When Co$_4$ZnO$_5$ [P-4m2] is calculated with r²SCAN+U, the cell volume V (Z = 2) is 237.2 Å³.

We ran r²SCAN+rVV10 on Sc$_2$Sr$_3$O$_5$Br$_2$ [I4/mmm] and found that its cell volume V (24 atoms) is 418.3 Å³.

When Heusler AlCu$_2$Hf is calculated with DFT-PBEsol, the cell volume V is 230.8 Å³ and the number of formula units Z is 4.

We ran DFT-HSE06 on VLaBa$_2$O$_6$ [Fm-3m] and found that its cell volume V is 602.3 Å³, its number of atoms in the cell is 40 and its volume per atom is 15.06 Å³.

When Pd$_2$LaEuSb$_2$ [P-3m1] is calculated with DFT-r2SCAN, the cell volume V (Z = 1) is 153.8 Å³ and the volume per atom is 25.64 Å³.

When ZrMnRuRh [F-43m] is calculated with DFT-r2SCAN, the cell volume V is 250.9 Å³ and the number of formula units Z is 4.

When GeSi$_4$C$_4$Sn [I-4] is calculated with r²SCAN+D3(BJ), the cell volume V is 260.4 Å³ and the number of formula units Z is 2.

We ran DFT-PBEsol on BiNaTe$_2$ [I4$_1$/amd] and found that its cell volume V (16 atoms) is 505.1 Å³ and its volume per atom is 31.57 Å³.

We ran DFT-r2SCAN on AlNi$_2$O$_4$ [Fd-3m] and found that its cell volume V (Z = 8) is 529.8 Å³ and its volume per atom is 9.460 Å³.

We ran r²SCAN+D3 on zinc-blende AlSb and found that its cell volume V is 232.5 Å³ and its number of formula units Z is 4.

When HgZn$_2$CdS$_4$ [I-4] is calculated with Stillinger-Weber (force field), the cell volume V is 356.5 Å³, the number of atoms in the cell is 16 and the volume per atom is 22.28 Å³.

We ran DFT-PBEsol on MnFe$_3$B$_2$ [Fmm2] and found that its cell volume V (24 atoms) is 205.8 Å³.

When In2GaAlN4 [#160] is calculated with r²SCAN+rVV10, the cell volume V (hexagonal axes) is 314.6 Å³ and the number of formula units Z is 3.

When YKSeTe [R3m] is calculated with PET-MAD-S 1.6 (machine-learned potential), the cell volume V (hexagonal axes, 12 atoms) is 387.2 Å³.

We ran DFT-HSE06 on CaIr3B [Pm-3m] and found that its cell volume V is 72.21 Å³ and its number of formula units Z is 1.

When NiTi2 [Fm-3m] is calculated with EAM (force field), the cell volume V (Z = 4) is 214.0 Å³.

We ran SevenNet-l3i5 (machine-learned potential) on MgZn3O4 [Amm2] and found that its cell volume V (16 atoms) is 206.9 Å³.

When body-centered cubic Ag is calculated with PBE+D3(BJ), the cell volume V is 33.97 Å³ and the number of atoms in the cell is 2.

We ran MACE-MPA-0 (machine-learned potential) on ZrPt3Ge2Si2 [Pm] and found that its cell volume V is 139.5 Å³, its number of atoms in the cell is 8 and its volume per atom is 17.44 Å³.

When CoBaF$_6$ [R-3m] is calculated with DFT-PBEsol (remark: doubtful), the cell volume V (hexagonal axes, 24 atoms) is 319.8 Å³.

When MoGeSi [P4/mmm] is calculated with DFT-PBEsol, the cell volume V (Z = 2) is 84.09 Å³ and the volume per atom is 14.02 Å³.

We ran r²SCAN+rVV10 on K3PmDy2S6 [C2/m] and found that its cell volume V (24 atoms) is 622.1 Å³ and its volume per atom is 25.92 Å³.

When Pd$_5$V [Cmmm] is calculated with DFT-PBEsol, the cell volume V is 170.6 Å³ and the number of atoms in the cell is 12.

We ran DFT (LDA) on Mg$_4$GeS$_5$ [I4] and found that its cell volume V (20 atoms) is 347.9 Å³.